First-principles data

r2SCAN, harmonic run on MgZr3P4 (Pm-3m, no. 221), at: R finished: ratio of the lowest phonon gap's upper edge to its lower (1 if there is no gap) by r2SCAN = 1, zero-point energy by r2SCAN = 41.4 meV per atom, vibrational entropy at 298 K by r2SCAN = 218.4 J/(mol K), lowest phonon at R (negative if imaginary) by r2SCAN = 85 cm⁻¹
r2SCAN, harmonic run on ScRuSb (Pnma, no. 62), element: Sb finished: ratio of the lowest phonon gap's upper edge to its lower (1 if there is no gap) by r2SCAN = 1, zero-point energy by r2SCAN = 31.8 meV per atom, vibrational entropy at 298 K by r2SCAN = 97.2 J/(mol K), mean frequency of Sb's vibrations by r2SCAN = 159 cm⁻¹, mean force constant of Sb by r2SCAN = 214 N/m, root-mean-square displacement of Sb along one axis at 0 K by r2SCAN = 0.0332 Å
r2SCAN, harmonic run on HfIrGe (Pnma, no. 62), element: Ge finished: ratio of the lowest phonon gap's upper edge to its lower (1 if there is no gap) by r2SCAN = 1.28, zero-point energy by r2SCAN = 27.3 meV per atom, vibrational entropy at 298 K by r2SCAN = 111.6 J/(mol K), mean frequency of Ge's vibrations by r2SCAN = 215 cm⁻¹, mean force constant of Ge by r2SCAN = 213 N/m, root-mean-square displacement of Ge along one axis at 0 K by r2SCAN = 0.0362 Å
r2SCAN+rVV10, harmonic run on Sr4NiPdCu2 (P-6m2) finished: ratio of the lowest phonon gap's upper edge to its lower (1 if there is no gap) by r2SCAN = 1, zero-point energy by r2SCAN = 20.8 meV per atom, vibrational entropy at 298 K by r2SCAN = 343.2 J/(mol K)
harmonic phonons (r2SCAN, with PBE+U's Born charges) run on gamma-LiFeO2 (I41/amd, no. 141) finished: ratio of the lowest phonon gap's upper edge to its lower (1 if there is no gap) by r2SCAN = 1, zero-point energy by r2SCAN = 65.6 meV per atom, vibrational entropy at 298 K by r2SCAN = 69.6 J/(mol K), harmonic heat capacity at 298 K by r2SCAN = 77.6 J/(mol K); vs experiment: LiFeO2 (phase not stated): standard entropy 75.3 J/(mol K) (298 K), heat capacity 82.64 J/(mol K) (296.01 K)
r2SCAN+rVV10, harmonic run on Rb3Cl2 (R-3m, no. 166) finished: ratio of the lowest phonon gap's upper edge to its lower (1 if there is no gap) by r2SCAN = 1.2, zero-point energy by r2SCAN = 15.2 meV per atom, vibrational entropy at 298 K by r2SCAN = 256.0 J/(mol K), harmonic heat capacity at 298 K by r2SCAN = 123.0 J/(mol K)
r2SCAN, harmonic run on Heusler Rh2CuSn (Fm-3m, no. 225), element: Sn finished: ratio of the lowest phonon gap's upper edge to its lower (1 if there is no gap) by r2SCAN = 1, zero-point energy by r2SCAN = 29.3 meV per atom, vibrational entropy at 298 K by r2SCAN = 135.6 J/(mol K), mean frequency of Sn's vibrations by r2SCAN = 161 cm⁻¹, mean force constant of Sn by r2SCAN = 204 N/m, root-mean-square displacement of Sn along one axis at 0 K by r2SCAN = 0.0327 Å
r2SCAN+rVV10, harmonic run on cubic Ca2Si finished: ratio of the lowest phonon gap's upper edge to its lower (1 if there is no gap) by r2SCAN = 1, zero-point energy by r2SCAN = 33.1 meV per atom, vibrational entropy at 298 K by r2SCAN = 93.6 J/(mol K), harmonic heat capacity at 298 K by r2SCAN = 69.9 J/(mol K)